Simulation summary

## Sc6P3TeSe2 (space group C2/m, No. 12), in the unit cell of Sc6As3TeSe2
GGA-PBEsol results
minimum optical phonon frequency ω_min at the Γ point (imaginary modes negative): 99.75 cm^-1

## C13H12Br2N4OPb (space group P-1)
r2SCAN+rVV10 shifted to the HSE06 gap results
optical absorption edge at 1 μm⁻¹ (direct transitions only): 3.07 eV
theoretical absorption edge offset above E_g: 0.01 eV
optical absorption edge at 10 μm⁻¹ (direct transitions only): 3.62 eV
direct absorption coefficient at 589 nm: 0.00 per μm
photovoltaic efficiency limit of a 0.5 μm film from direct optical transitions: 3.7 %

## W2C (space group P-31m, No. 162), dilute Mg_W defect
r²SCAN results
remark: with a chemical potential of 0.0 eV for the replaced atom
heat of solution ΔH_sol from the pure element: 0.01 eV

## CuBe2GaSe4 (space group I-42m, No. 121), n-type conduction
HSE06 + SOC results
S at carrier concentration 1e+18 cm⁻³ and T = 600 K: -566 μV K⁻¹
S at carrier concentration 1e+19 cm⁻³ and T = 600 K: -372 μV K⁻¹
S at carrier concentration 1e+20 cm⁻³ and T = 600 K: -203 μV K⁻¹
S at carrier concentration 1e+21 cm⁻³ and T = 600 K: -91 μV K⁻¹

## Hf2Ni2GaBi (space group I-42d), holes
HSE06 + SOC results
maximum S²σ/τ at 300 K: 15 ×10¹⁰ W/(m K² s)
maximum S²σ/τ at 600 K: 38 ×10¹⁰ W/(m K² s)
maximum S²σ/τ at 900 K: 58 ×10¹⁰ W/(m K² s)

## BaSr2As2 (space group P-3m1)
GGA-PBEsol results
static k value: 16.7

## zinc-blende ZnS, Sb_i migration, singly positive
HSE results
migration barrier for 3D diffusion: 0.84 eV

## Mg2AlTaN4 (space group Pmn21)
r2SCAN, for one domain at 0 K results
absolute value of the piezoelectric charge constant d_33 along the c axis: 15.3 pC/N

## Pt6In2B (space group Fm-3m, No. 225)
r²SCAN results
In-site V_zz: 0.00 ×10²¹ V/m²
B-site V_zz: 0.00 ×10²¹ V/m²

## LiAgBa2Br6 (space group P21/c)
r2SCAN+rVV10 results
E_above_hull: 11 meV per atom
cohesive energy per atom: 3.77 eV per atom
calculated density: 4.88 g/cm³

## La2Co2AlSi (space group P4mm)
HISS results
minimum optical phonon frequency ω_min at the Γ point (imaginary modes negative): 101.7 cm^-1

## Na5AgS3 (space group C2/c, No. 15)
r²SCAN results
first-neighbor distance r(Ag–S): 2.69 Å
first-neighbor distance r(Na–S): 2.75 Å

## LaPd6Bi (space group P4/mmm), (112) surface, ending in LaPd6Bi over LaPd6Bi
r²SCAN results
surface energy σ: 1.02 J/m2

## Sr2MgRh4Ga3 (space group P-4m2, No. 115)
r²SCAN results
bulk elastic modulus: 97 GPa

## SrRhBN (space group P4/nmm, No. 129)
r²SCAN results
maximum ρλ over the transport axes: 895 ×10⁻¹⁶ Ω m²

## PtPS4 (space group P-1, No. 2)
r2SCAN+rVV10 results
P-site V_zz: -1.74 ×10²¹ V/m²
EFG asymmetry parameter η at the P site: 0.24